Calculations on TiSe2 in R-3m with r2SCAN+rVV10 yield an interband ε2 (3 eV) of 5.8 and an interband ε2 (5 eV) of 8.6. Calculations on Nb3PdAg in I4mm with r2SCAN yield an interband ε2 (0.5 eV) of 70, an interband ε2 (0.75 eV) of 57, an interband ε2 (1 eV) of 42, an interband ε2 (1.25 eV) of 34, an interband ε2 (1.5 eV) of 32 and an interband ε2 (2 eV) of 30. With r2SCAN, we obtain for CuSnAs in P3m1 an interband ε2 (0.5 eV) of 15, an interband ε2 (0.75 eV) of 9.0, an interband ε2 (1 eV) of 4.6, an interband ε2 (1.25 eV) of 11, an interband ε2 (1.5 eV) of 39 and an interband ε2 (2 eV) of 36. Calculations on Ba3Pt2 in R-3m with r2SCAN+rVV10 yield an interband ε2 (3 eV) of 6.4 and an interband ε2 (5 eV) of 4.5.